According to hybrid DFT (HSE06), Sn₃ZrLu₄O₁₄ in R-3m, no. 166 (fixed Lu₄Sn₃GeO₁₄ cell) has a calculated energy gap of 5.02 eV.
According to DFT (r2SCAN), ScY₄La₄ in I4/mmm, no. 139 has a calculated energy gap of 0.00 eV.
At the hybrid DFT (HSE06) level, TiNpNaO₅ in C2/c, no. 15 shows a calculated energy gap of 2.83 eV.
According to DFT (r2SCAN), Y3RhIr2Zn2In in Amm2 has a calculated energy gap of 0.00 eV.
According to hybrid DFT (HSE06), Co₂YAs₂ in I4/mmm, no. 139 has a calculated energy gap of 0.00 eV.
According to hybrid DFT (HSE06), OsMn₂BiO₈ in Cmmm, no. 65 has a calculated energy gap of 0.00 eV.
According to hybrid DFT (HSE06), MoNaKBr₆ in P-31c, no. 163 has a calculated energy gap of 1.16 eV.
At the DFT (r2SCAN) level, InZnIrBa in R3m, no. 160 shows a calculated energy gap of 0.00 eV.
According to vdW-DF2, the (110) face of TiTl₂Cl₂Br₄ in C2/m, no. 12 (11.5 Å thick layer) has a calculated energy gap of 1.63 eV.
At the DFT (r2SCAN) level, VTiC₂ in P-6m2, no. 187 shows a calculated energy gap of 0.00 eV.
At the hybrid DFT (HSE06) level, Ni2Rh6Pd in C2/m shows a calculated energy gap of 0.00 eV.
According to hybrid DFT (HSE06), V9Si8O23F4 in P-1 has a calculated energy gap of 3.53 eV.
According to r2SCANh, W₃Lu₂O₁₂ in P-42₁m, no. 113 has a calculated energy gap of 5.55 eV.
At the r2SCAN+rVV10 level, C₁₀H₁₃N₃O in P-1, no. 2 shows a calculated energy gap of 3.62 eV.
According to DFT (r2SCAN), MgY₃C₄ in Immm, no. 71 has a calculated energy gap of 0.00 eV.
At the DFT-PBEsol level, Sn₃TiO₈ in Immm, no. 71 (-1% (001) biaxial strain) shows a calculated energy gap of 2.00 eV.
According to rev-vdW-DF2, ordered Al₀.₂₅Ga₀.₇₅Te₀.₇₅Se₀.₂₅ in Cm, no. 8 (+1% equibiaxial strain in (001), other strain components zero) has a calculated energy gap of 0.44 eV.
At the DD-PBE0 level, AlIn₂Y₂N₅ in R-3m, no. 166 shows a calculated energy gap of 2.31 eV.
At the RS-DDH level, ordered CdSi₀.₅Ge₀.₅N₂ in I-4, no. 82 (1/1 superlattice) shows a calculated energy gap of 2.62 eV.
At the hybrid DFT (HSE06) level, C₁₆H₁₃Br₄N in P-1, no. 2 shows a calculated energy gap of 3.39 eV.
At the HISS level, Mg2Zn4Se5Te in P3m1 shows a calculated energy gap of 2.03 eV.
According to hybrid DFT (HSE06), AuCuSr₂As₂ in P-6m2, no. 187 has a calculated energy gap of 0.00 eV.
According to hybrid DFT (HSE06), ZnAg₂GeSe₂S₂ in Pmn2₁, no. 31 has a calculated energy gap of 1.54 eV.
At the HISS+SOC level, ordered CdHf₀.₅Zr₀.₅N₂ in P2/m, no. 10 shows a calculated energy gap of 3.28 eV.
At the hybrid DFT (HSE06) level, Cs2KRbAu4Se4 in Imm2 (-2% uniaxial strain along [100]) shows a calculated energy gap of 2.58 eV.
According to DFT-PBEsol, Ag₃Co₂Sc₃ in P-62m, no. 189 has a calculated energy gap of 0.00 eV.
At the hybrid DFT (HSE06) level, Nb₂Te₃ in C2/m, no. 12 shows a calculated energy gap of 0.00 eV.
According to G0W0 with spin-orbit coupling, Lu₂SrSe₄ in Pnma, no. 62 has a calculated energy gap of 2.72 eV.
At the hybrid DFT (HSE06) level, CdCuCsCl₆ in P312, no. 149 shows a calculated energy gap of 1.78 eV.
At the HSE06+D3 level, C4H6Cl10Ge4 in P-1 (+0.5% uniaxial strain along [010]) shows a calculated energy gap of 5.35 eV.
At the DD-RSH-CAM level, orthorhombic ZnCu₂SiS₄ (+0.75% (001) biaxial strain) shows a calculated energy gap of 3.26 eV. Experiment gives unstrained ZnCu2SiS4 (orthorhombic, wurtzite-derived, Pmn21) a band gap of 3.04 eV.
At the DFT (r2SCAN) level, RhZrGe in P-62m, no. 189 shows a calculated energy gap of 0.00 eV.